Crystal	Space group	Functional	Result
monoclinic Ca₃BiP	P2/m	r²SCAN+rVV10	unit cell volume (Z = 2) 302.9 Å³
zircon-type TmCrO₄	-	DFT-PBE	volume of the unit cell (24 atoms) 312.0 Å³
orthorhombic CsYZnTe₃	Cmcm	DFT-r2SCAN	cell volume V (Z = 4) 885.8 Å³
rhombohedral Ce₃AmZr₄O₁₄	R-3m	r²SCAN+U	unit cell volume (hexagonal axes) 926.6 Å³; number of formula units Z 3